Calculated properties

GeF₂ [P2₁2₁2₁]
functional: r²SCAN+rVV10
STH level depth: 3.02 eV
self-trapping energy E_ST of a hole: 1.245 eV